Calculated properties

Compound & Symmetry & System & Method & Remark & Result & experiment \\
\hline
tetragonal Ag2BaInMg & I-4m2 & - & DFT-r2SCAN & - & In quadrupolar coupling constant CQ (absolute value) 102 MHz; highest nuclear quadrupole resonance frequency of indium 17.0 MHz & - \\
hexagonal Au2CdScSi2 & P-6m2 & - & DFT-r2SCAN & - & ΔEf -0.45 eV atom⁻¹ & - \\
hexagonal GaInO3 & - & sheared by +2.25% between the [0001] and [11-20] axes & DFT-HSE06 & - & computed energy gap 3.26 eV & unstrained GaInO3 (β-Ga2O3 type, C2/m): band gap = 3.3 eV (approximate) \\
tetragonal CaGa2Mg6 & P4/mmm & - & DFT-r2SCAN & - & Ca 3d projected DOS at the Fermi level (states/eV per Ca atom) 0.31; Ga 4s projected DOS at the Fermi level (states/eV per Ga atom) 0.045; Ga 4p projected DOS at the Fermi level (states/eV per Ga atom) 0.48 & - \\
Al–Hf–Si–O–N glass (25.1 at.% Al, 11.7 at.% Hf, 5 at.% Si, 32.6 at.% O and 25.6 at.% N) & - & - & r2SCAN+rVV10 & a learned potential made the glass & mass density 5.43 g cm⁻³ & - \\
orthorhombic Au2Ge2LaSr & Imm2 & - & DFT-r2SCAN & - & La quadrupolar coupling constant CQ (absolute value) 22.2 MHz; highest nuclear quadrupole resonance frequency of lanthanum 4.76 MHz; principal EFG component Vzz at the Ge site -3.83 ×10²¹ V/m²; Ge quadrupolar coupling constant CQ (absolute value) 18.2 MHz; highest nuclear quadrupole resonance frequency of germanium 3.00 MHz & - \\
trigonal Ag2InO4Sc & P-3m1 & 300 K & DFT-r2SCAN & - & cubic anharmonic force as a percentage of the harmonic force at classical thermal displacements 20; % of heat-carrying phonon scattering from 4ph processes 12; wave-like tunneling share of κL in percent 1 & - \\
tetragonal BaFeP2Zn & P4/nmm & j: 1.0, double counting: fixed, kelvin: 600 & PBEsol+DMFT at 600 K with J = 1 eV and a fixed double counting & - & magnetic-ion character at the poorer band edge in DMFT, set to 0 if gapless or if a wide band determines the gap 0.00 % & - \\
monoclinic Ag2BaF6Ni & P21/c & - & r2SCAN+U and HSE06 & - & frequency of the strongest IR mode 372 cm⁻¹; intensity of the strongest infrared line 308 km/mol; total IR intensity 1985 km/mol; wavenumber of the highest-lying longitudinal polar phonon 461 cm⁻¹ & - \\
orthorhombic As2CdSr2 & Cmc21 & free holes & r2SCAN + spin-orbit coupling & The undoped crystal's own electrons and holes change the coefficient by 10 μV/K or more up to 10¹⁸ per cm³ at 900 K, and the second set's often at heavier doping and lower temperature too. Those values hang on the gap, and on giving electrons and holes the same relaxation time. r2SCAN usually makes a gap too narrow. HSE06 gives these bands a gap of 1.19 eV & maximum PF/τ at 300 K with a Seebeck coefficient of at least 100 μV/K in magnitude 3.9 ×10¹⁰ W/(m K² s) & - \\
cubic lithium zinc phosphide & F-43m & - & DFT-r2SCAN & - & clamped-ion permittivity ε∞ computed with the r2SCAN functional 8.77 & - \\
cubic AlO6RhSr2 & Fm-3m & wavelength: 555, thickness: 200 & PBEsol, from the optical spectrum & - & intraband plasma frequency 2.25 eV & - \\
tetragonal CdF4Rb2 & I4/mmm & - & WC & - & computed minimum direct band gap 4.757 eV & - \\
cubic CoPtSi & F-43m & - & DFT-r2SCAN & - & computed energy gap 0.00 eV & - \\
trigonal Ba6H2IN3 & P-3m1 & - & r2SCAN+rVV10 & - & I 5p orbital occupancy per atom 5.7; iodine 5p band centre (filled states only, valence band top at zero) -3.17 eV & - \\
tetragonal AgGe4Ir3La2 & P-4m2 & - & DFT-r2SCAN & metallic, and in good metals electrons carry most of the heat & ratio of bulk modulus to shear modulus 3.68; speed of longitudinal sound waves 4.22 km/s; S-wave velocity VS 1.88 km/s; mean acoustic wave velocity 2.13 km/s; characteristic Debye temperature Θ 236 K; κ_min 0.62 W/m·K & - \\